With DFT-PBEsol, we obtain for Ti2Ta5Mo (I4/mmm) a unit cell volume of 270.9 Å³, a number of formula units Z of 2 and a volume per atom of 16.93 Å³.

Calculations on Li6Se2ClI (P4/mmm) with DFT-PBE yield a unit cell volume of 229.6 Å³ and a number of formula units Z of 1.

With PET-OMat-S (machine-learned potential), we obtain for GeBiSbSe4 (I-4m2) a unit cell volume of 384.1 Å³ and a number of formula units Z of 2.

With DFT-PBE, we obtain for TbPtGe (Pnma) a unit cell volume of 237.8 Å³, a number of formula units Z of 4 and a volume per atom of 19.82 Å³.

With DFT-r2SCAN, we obtain for V3NiN (Pm-3m) a unit cell volume of 57.02 Å³, a number of formula units Z of 1 and a volume per atom of 11.40 Å³.

With DFT-HSE06, we obtain for orthorhombic AlScN2 (No. 33) a unit cell volume of 193.1 Å³ and a number of formula units Z of 4.

With DFT-PBEsol, we obtain for orthorhombic HgNb (No. 51) a unit cell volume (4 atoms) of 73.71 Å³ and a volume per atom of 18.43 Å³.

Calculations on Ni4AlGe3 (Im-3m) with DFT-PBEsol yield a unit cell volume of 195.5 Å³ and a number of atoms in the cell of 16.

Calculations on rhombohedral W2V5 (No. 166) with HISS yield a unit cell volume (hexagonal axes) of 288.2 Å³ and a number of atoms in the cell of 21.

Calculations on rhombohedral CNH6F (No. 160) with PBEsol+D3 yield a unit cell volume (hexagonal axes, 27 atoms) of 214.4 Å³.

Calculations on cubic IrNaRb2F6 (No. 225) with DFT-PBEsol yield a unit cell volume (Z = 4) of 618.4 Å³ and a volume per atom of 15.46 Å³.

Calculations on monoclinic BeC3N2 (No. 4) with DFT-r2SCAN yield a unit cell volume of 94.44 Å³, a number of atoms in the cell of 12 and a volume per atom of 7.870 Å³.

With DFT-PBEsol, we obtain for Bi2TaNbO8 (C2) a unit cell volume of 312.2 Å³ and a number of formula units Z of 2.

Calculations on tetragonal Al6WTi (No. 123) with EAM (force field) (remark: doubtful: it relaxed to a cell whose proportions differ from the given one's by over 8%) yield a unit cell volume of 134.7 Å³ and a number of atoms in the cell of 8.

With DFT-r2SCAN, we obtain for MnP-type platinum monogermanide a unit cell volume (Z = 4) of 132.1 Å³ and a volume per atom of 16.51 Å³.

Calculations on cubic TiSc3N4 (No. 221) with DFT (LDA) yield a unit cell volume of 82.64 Å³ and a number of atoms in the cell of 8.

With DFT-r2SCAN, we obtain for RbAu3Te2 (P-3m1) a unit cell volume (6 atoms) of 204.6 Å³.

Calculations on cubic In4Cu (No. 229) with DFT-r2SCAN yield a unit cell volume (10 atoms) of 242.0 Å³.

With r2SCAN+rVV10, we obtain for triclinic C12H11Fe2NO8S2 (No. 2) a unit cell volume (72 atoms) of 833.0 Å³.

With DFT-PBEsol, we obtain for tetragonal GaScYN3 (No. 107) a unit cell volume (Z = 2) of 144.4 Å³.

With DFT-r2SCAN, we obtain for Zr6IrSb2 (P-62m) a unit cell volume of 196.8 Å³ and a number of formula units Z of 1.

Calculations on orthorhombic SnNb6Sb (No. 38) with DFT-r2SCAN yield a unit cell volume (16 atoms) of 299.5 Å³ and a volume per atom of 18.72 Å³.

Calculations on InAlP2 (I-42d) with BEEF-vdW yield a unit cell volume (16 atoms) of 375.7 Å³ and a volume per atom of 23.48 Å³.

With r2SCAN+rVV10, we obtain for lorándite TlAsS2 a unit cell volume of 824.3 Å³, a number of atoms in the cell of 32 and a volume per atom of 25.76 Å³.

Calculations on PbSc2Te4 (R-3m) with rVV10 yield a unit cell volume (hexagonal axes) of 676.7 Å³ and a number of formula units Z of 3.

With DFT-r2SCAN, we obtain for Mg2Ga (I41/amd) a unit cell volume (Z = 8) of 468.7 Å³.

With GAM, we obtain for CuAl2-type In2Cu a unit cell volume (12 atoms) of 249.5 Å³.

With DFT-r2SCAN, we obtain for orthorhombic Mo3V2TiB4 (No. 38) a unit cell volume (Z = 2) of 215.6 Å³.

Calculations on rhombohedral TaSiGe2 (No. 160) with DFT-PBEsol yield a unit cell volume (hexagonal axes) of 270.7 Å³, a number of atoms in the cell of 12 and a volume per atom of 22.56 Å³.

With DFT-HSE06, we obtain for monoclinic Sn3GeO5 (No. 4) a unit cell volume (18 atoms) of 303.1 Å³.

With DFT-PBEsol, we obtain for SrAgBr6 (P-1) a unit cell volume of 274.7 Å³, a number of atoms in the cell of 8 and a volume per atom of 34.34 Å³.

Calculations on monoclinic BaB2O3F2 (No. 5) with DFT-r2SCAN yield a unit cell volume (16 atoms) of 178.2 Å³.